Computed values

[r²SCAN+rVV10] MgB2 (10-11)/LiZnN (110) junction (remark: this method failed a lab check: work of separation): work of interfacial separation = 2.04 J/m2
[r²SCAN+rVV10] Im-3m Ra(100) on Fm-3m Yb(100): work of interfacial separation = 0.69 J/m2, shortest interatomic distance across the interface = 4.18 Å
[r²SCAN+rVV10] Y5Si3 (0001)/Au (100) junction, lattice match 4: work of interfacial separation = 3.69 J/m2, shortest interatomic distance across the interface = 2.49 Å, ΔΦ (film relative to the substrate) = -2.77 eV
[r²SCAN+rVV10] TiN (001)–Y2SiO5 (001) (X2 oxyorthosilicate type) interface (remark: this method failed a lab check: a work of adhesion's change between two substrates): work of separation (WoS) = 1.03 J/m2, work of adhesion Wad (at most 2γ_metal) = 1.03 J/m2, equilibrium contact angle = 115 degrees
[r²SCAN+rVV10] LaMg (111)/La4Ti3O12 (0001) junction (remark: this method failed a lab check: work of separation): work of interfacial separation = 2.38 J/m2
[r²SCAN+rVV10] V (110)/hexagonal GaN (11-20) junction, lattice match 2 (remark: this method failed a lab check: work of separation): work of interfacial separation = 3.84 J/m2
[r²SCAN+rVV10] I41md NbP(101) on P63/mmc Hf3Al3C5(0001): work of interfacial separation = 3.21 J/m2, shortest interatomic distance across the interface = 2.30 Å, ΔΦ (film relative to the substrate) = 2.33 eV
[r²SCAN+rVV10] A15 W (100)/Nb3Ge (100) junction: work of interfacial separation = 6.55 J/m2, shortest interatomic distance across the interface = 2.50 Å, ΔΦ (film relative to the substrate) = 1.32 eV
[r²SCAN+rVV10] R-3c NdAlO3(10-11) on R-3m CdCl2(0001): work of interfacial separation = 0.29 J/m2, shortest interatomic distance across the interface = 3.02 Å, interfacial dipole shift = 0.23 eV
[r²SCAN+rVV10] cubic ZnS (110)/Bi2O2Se (101) junction, lattice match 2: work of interfacial separation = 0.376 J/m2, shortest interatomic distance across the interface = 1.95 Å, interfacial dipole shift = 1.49 eV
[r²SCAN+rVV10] Pnnm RuAs2(010) on Pmc21 AlInN2(100) [wurtzite (11-20)]: work of interfacial separation = 1.52 J/m2, shortest interatomic distance across the interface = 1.87 Å, interfacial dipole shift = 0.22 eV
[r²SCAN+rVV10] P42/mnm MoO2(100) on I-4 ZnIn2Se4(100) (remark: this method failed a lab check: work of separation): work of interfacial separation = 0.76 J/m2
[r²SCAN+rVV10] Fm-3m Mg2Ge(111) on P63/mmc K3P(10-10): work of interfacial separation = 0.516 J/m2, shortest interatomic distance across the interface = 2.46 Å, interfacial dipole shift = 0.966 eV
[r²SCAN+rVV10] CuAu3 (100)/TeO2 (100) junction (remark: this method failed a lab check: work of separation): work of interfacial separation = 0.79 J/m2